Computed values

We ran r²SCAN+rVV10 with HSE06 band edges on Rb vacancy in Rb2Pd3Se4 [Fddd] (in the growth that favours it most) and found that its formation energy with Fermi level in mid gap is 0.30 eV.

We ran r²SCAN+rVV10 with HSE06 band edges on V_Zn in MgCd2ZnSe4 [I-4] (in the growth that favours it most) (remark: further charges may be stable) and found that its formation energy with Fermi level in mid gap is 1.80 eV.

When Sb_Te in tellurium-I (in the growth that favours it most) is calculated with r²SCAN+rVV10 with HSE06 band edges, the formation energy with Fermi level in mid gap is 0.33 eV.

When Cd_i in CdZnSe2 [Pmn21] (in the growth that favours it most) is calculated with r²SCAN+rVV10 with HSE06 band edges (remark: further charges may be stable), the formation energy with Fermi level in mid gap is 1.29 eV.

We ran r²SCAN with HSE06 band edges on H_i in LiNbAs2O7 [P1] (in the growth that favours it most) and found that its formation energy with Fermi level in mid gap is 0.30 eV.

When H_i in leiteite zinc metaarsenite (in the growth that favours it most) is calculated with r²SCAN+rVV10 with HSE06 band edges (remark: further charges may be stable), the formation energy with Fermi level in mid gap is 1.01 eV.

When V_Te in Cu2HgSiTe2S2 [C2] (in the growth that favours it most) is calculated with r²SCAN with HSE06 band edges, the formation energy with Fermi level in mid gap is 1.04 eV.

We ran r²SCAN with HSE06 band edges on N_i in Zn2GaPN4 [I-4] (in equilibrium with the phases into which the crystal would decompose) and found that its formation energy with Fermi level in mid gap is 5.73 eV.

We ran r²SCAN with HSE06 band edges on Ba_K in K3MnCrO8 [R3m] (site 3a at 0 0 0.19, in equilibrium with the phases into which the crystal would decompose) (remark: further charges may be stable; Its formation energy is below zero at every Fermi level, so either the crystal takes up this defect in bulk, or a competing phase that would limit it isn't listed) and found that its formation energy with Fermi level in mid gap is -0.60 eV.

When La_Hg in HgZn2Se3 [Cc] (in the growth that favours it most) is calculated with r²SCAN+rVV10 with HSE06 band edges, the formation energy with Fermi level in mid gap is 1.62 eV.

We ran r²SCAN with HSE06 band edges on S_i in Zn4Se3S [R3m] (in the growth that favours it most) and found that its formation energy with Fermi level in mid gap is 2.12 eV.

We ran r²SCAN with HSE06 band edges on Na_Ca in scheelite-type calcium selenate (in equilibrium with the phases into which the crystal would decompose) and found that its formation energy with Fermi level in mid gap is 0.38 eV.

When Co_Rh in RhSbS3 [Pnma] (in the growth that favours it most) is calculated with r²SCAN with HSE06 band edges, the formation energy with Fermi level in mid gap is 0.14 eV.

When V_Ca in Ca3Zn3Te2O12 garnet (in the growth that favours it most) is calculated with r²SCAN with HSE06 band edges, the formation energy with Fermi level in mid gap is 2.87 eV.

When N_Se in Ag2Ga2SeS3 [C2] (in the growth that favours it most) is calculated with r²SCAN with HSE06 band edges, the formation energy with Fermi level in mid gap is 2.49 eV.

We ran r²SCAN with HSE06 band edges on Na on Ca's site in Ca2(Se2O5)(SeO3) [P-1] (site 2i at 0.21 0.34 0.04, in the growth that favours it most) and found that its formation energy with Fermi level in mid gap is -0.15 eV.

When Sb_Ge in BaGeTeO6 [P-6c2] (in the growth that favours it most) is calculated with r²SCAN with HSE06 band edges (remark: further charges may be stable), the formation energy with Fermi level in mid gap is -0.26 eV.

When Al_Mg in Ag2MgSiS4 [I-4] (in the growth that favours it most) is calculated with r²SCAN with HSE06 band edges (remark: further charges may be stable), the formation energy with Fermi level in mid gap is 0.64 eV.

We ran r²SCAN with HSE06 band edges on Al_i in GaAl2N3 [Cm] (in the growth that favours it most) (remark: further charges may be stable) and found that its formation energy with Fermi level in mid gap is 6.79 eV.

We ran r²SCAN with HSE06 band edges on Au_Ag in silver tetrafluoroaurate [I4/mcm] (in the growth that favours it most) (remark: further charges may be stable) and found that its formation energy with Fermi level in mid gap is 0.47 eV.

When Ho on the Pb site in tetragonal PbTeO₃ (at the allowed chemical potentials that minimize its formation energy) is calculated with r²SCAN with HSE06 band edges, the formation energy with Fermi level in mid gap is 0.64 eV.

When S on Si's site in Ge2SiS4 [P21/c] (in the growth that favours it most) is calculated with r²SCAN+rVV10 with HSE06 band edges, the formation energy with Fermi level in mid gap is 2.63 eV.

We ran r²SCAN with HSE06 band edges on Ca_i in Ca2Zr3O8 [C2/m] (in the growth that favours it most) (remark: further charges may be stable) and found that its formation energy with Fermi level in mid gap is -1.75 eV.

We ran r²SCAN+rVV10 with HSE06 band edges on Cd_Mg in MgCd4S5 [R3m] (in the growth that favours it most) (remark: Its formation energy is below zero at every Fermi level, so either the crystal takes up this defect in bulk, or a competing phase that would limit it isn't listed) and found that its formation energy with Fermi level in mid gap is -0.11 eV.

We ran r²SCAN+rVV10 with HSE06 band edges on Si on Al's site in CuAlSnSe4 [I-4] (in the growth that favours it most) and found that its formation energy with Fermi level in mid gap is 0.34 eV.

When In on Zn's site in ZnBr2 [I41/acd] (in the growth that favours it most) is calculated with r²SCAN+rVV10 with HSE06 band edges, the formation energy with Fermi level in mid gap is 0.59 eV.

We ran r²SCAN+rVV10 with HSE06 band edges on F_S in 1T-zirconium disulfide (in the growth that favours it most) (remark: further charges may be stable) and found that its formation energy with Fermi level in mid gap is 0.32 eV.

We ran r²SCAN with HSE06 band edges on Sn_In in chalcopyrite silver indium sulfide [I-42d] (in the growth that favours it most) (remark: further charges may be stable) and found that its formation energy with Fermi level in mid gap is 0.11 eV.

When Mg_Sc in Sc4SeS5 [C2/m] (site 4i at 0.49 0 0.73, in the growth that favours it most) is calculated with r²SCAN with HSE06 band edges (remark: further charges may be stable), the formation energy with Fermi level in mid gap is 0.63 eV.

When V_As in CdAsP [I212121] (in the growth that favours it most) is calculated with r²SCAN with HSE06 band edges, the formation energy with Fermi level in mid gap is 1.37 eV.

We ran r²SCAN with HSE06 band edges on P_i in Ga2SbP [I-42d] (in the growth that favours it most) and found that its formation energy with Fermi level in mid gap is 3.05 eV.

We ran r²SCAN with HSE06 band edges on V_Rb in rubidium lithium molybdate [Cc] (in the growth that favours it most) (remark: further charges may be stable) and found that its formation energy with Fermi level in mid gap is 0.74 eV.